Simulation summary

AlMo₂B in P6₃/mmc by PBEsol with the coupling to phonons → linear specific heat coefficient 8.72 mJ/(mol K²)
Pd₂Sr₃ in P4/mbm by r2SCAN → mean atomic volume 30.1 Å³ per atom
BaPbHf2O6 in Amm2 by PBEsol → electron effective mass 0.95 mₑ
SnTc₂U in Fm3̄m by PBE → ρ_calc 12.47 g cm⁻³, energy relative to competing phases 28 meV/atom, cohesive energy Ec 5.87 eV/atom, electronic DOS g(EF) 1.61 per eV per atom
sodium hexafluoroarsenate, (001)-oriented slab, about 8 Å thick (on the ordered crystal's own axes) by PBEsol → electron affinity χ 4.56 eV
Ba3ClF5 in Amm2 by PBE → theoretical minimum direct band gap 5.67 eV
Ba2NH in R-3m by HSE06@PBE → theoretical Eg 2.00 eV
NbMo3 in P4/mmm by PBEsol → D(E) averaged from about 0.2 eV below to about 0.2 eV above EF 0.497 states/eV per atom, Fermi-surface average of vF 7.304 10⁵ m/s, Voigt–Reuss–Hill shear modulus 111.6 GPa, aggregate Young's modulus Y (VRH) 292.4 GPa, C11 396.6 GPa, C12 218.9 GPa
AlGaN₂ in P3m1 by r2SCAN → enthalpy of formation -1.14 eV/atom
Sr₂OI₂ in Ibam by PBE → ρ_calc 4.49 g cm⁻³, energy relative to competing phases -24 meV/atom, cohesive energy Ec 3.95 eV/atom
LiWO₄H in P1̄ by r2SCAN → magnetic moment per atom 0.00 μ_B/atom
GaZn₂AgSe₄ in I4̄2m, neutral vacancy on the Se sublattice (V_Se), Se-rich by r2SCAN+rVV10 → E_f 2.79 eV